Calculated properties

At the r2SCAN+rVV10 level, the zirconium tantalum oxide ZrTa₂O₇ (#52) shows a volume of the conventional unit cell of 486.8 Å³ and a number of formula units Z of 4.

According to DFT-r2SCAN, HfZr₂PdCu₂Al₃ (#38) has a volume of the conventional unit cell (18 atoms) of 301.7 Å³.

According to r2SCAN+U, MgVSi₂O₆ (#15) has a volume of the conventional unit cell of 443.6 Å³, a number of formula units Z of 4 and a volume per atom of 11.09 Å³.

At the DFT-PBE level, the lead tin selenide PbSnSe₂ (#166) shows a volume of the conventional unit cell (hexagonal axes) of 346.9 Å³ and a number of formula units Z of 3.

According to DFT-PBE, intermetallic NiPd (#187) has a volume of the conventional unit cell of 26.80 Å³, a number of formula units Z of 1 and a volume per atom of 13.40 Å³.

According to DFT-r2SCAN, intermetallic Y₂PdAg (#225) has a volume of the conventional unit cell of 360.8 Å³ and a number of atoms in the cell of 16.

At the r2SCAN+SOC level, Au₂ZnGeS₃Te (#8) shows a volume of the conventional unit cell (16 atoms) of 375.2 Å³.

According to DFT-r2SCAN, In₅B₆Se₆ (#2) has a volume of the conventional unit cell (34 atoms) of 1034 Å³ and a volume per atom of 30.42 Å³.